{"compound": "Ni2Ru", "space_group": "No. 12", "method": "r2SCAN meta-GGA", "magnetic moment [μB per formula unit]": 1.28}
{"compound": "IrAs", "space_group": "F-43m", "method": "r2SCAN+rVV10", "magnetic moment [μB per formula unit]": 0.00}
{"compound": "orthorhombic CrI2", "method": "r2SCAN+rVV10", "magnetic moment [μB per formula unit]": 0.00}
{"compound": "NaAlP2S6", "space_group": "No. 43", "method": "r2SCAN meta-GGA", "magnetic moment [μB per formula unit]": 0.00}
{"compound": "Sc4SnN3", "space_group": "No. 156", "method": "DFT (PBE)", "magnetic moment [μB per formula unit]": 0.00}
{"compound": "C2SbH7", "space_group": "Pmn21", "method": "r2SCAN+D4", "magnetic moment [μB per formula unit]": 0.00}
{"compound": "Ca3La2Sb4", "space_group": "No. 193", "method": "r2SCAN+rVV10", "magnetic moment [μB per formula unit]": 0.00}
{"compound": "PbGeMo2S6", "space_group": "No. 7", "method": "r2SCAN+rVV10", "magnetic moment [μB per formula unit]": 0.00}
{"compound": "Ca3HfTiMnO9", "space_group": "No. 156", "method": "r2SCAN meta-GGA", "remark": "another spin order may be lower", "magnetic moment [μB per formula unit]": 3.0}
{"compound": "YScSb", "space_group": "No. 129", "method": "r2SCAN+rVV10", "remark": "the magnetic order is undecided", "magnetic moment [μB per formula unit]": 0.34}
{"compound": "CaYGaGeO6", "space_group": "No. 6", "method": "r2SCAN+rVV10", "magnetic moment [μB per formula unit]": 0.00}
{"compound": "K2Na2AcO4", "space_group": "C2/m", "method": "r2SCAN meta-GGA", "magnetic moment [μB per formula unit]": 1.00}
{"compound": "In4Sn(PF6)4Cl2", "space_group": "C2", "method": "r2SCAN+rVV10", "magnetic moment [μB per formula unit]": 0.00}
{"compound": "Eu3Al2Ge4O14", "space_group": "No. 150", "method": "PBE+U", "remark": "another spin order may be lower", "magnetic moment [μB per formula unit]": 21.00}
{"compound": "Y2BeSi2", "space_group": "No. 25", "method": "r2SCAN meta-GGA", "magnetic moment [μB per formula unit]": 0.18}
{"compound": "Sr2FeSbO6", "space_group": "No. 87", "method": "r2SCAN+U", "magnetic moment [μB per formula unit]": 0.00}
{"compound": "BaCuAgBiSb", "space_group": "No. 129", "method": "r2SCAN+rVV10", "magnetic moment [μB per formula unit]": 0.00}
{"compound": "TlBiTe2", "space_group": "R-3m", "method": "HSE06 hybrid DFT", "magnetic moment [μB per formula unit]": 0.00}
{"compound": "AlNbO3", "space_group": "No. 12", "method": "r2SCAN meta-GGA", "magnetic moment [μB per formula unit]": 0.00}
{"compound": "Pt2Pb3", "space_group": "P63/mmc", "method": "r2SCAN meta-GGA", "magnetic moment [μB per formula unit]": 0.00}
{"compound": "HoNiPb5", "space_group": "No. 6", "method": "r2SCAN meta-GGA", "remark": "4f moments left out", "magnetic moment [μB per formula unit]": 0.00}
{"compound": "Ta2B", "space_group": "No. 140", "method": "r2SCAN meta-GGA", "magnetic moment [μB per formula unit]": 0.00}
{"compound": "Sc4TiAsTe2", "space_group": "No. 10", "method": "DFT (PBEsol)", "remark": "not the ground state", "magnetic moment [μB per formula unit]": 2.79}
{"compound": "LaTa3O6", "space_group": "No. 71", "method": "r2SCAN meta-GGA", "magnetic moment [μB per formula unit]": 0.00}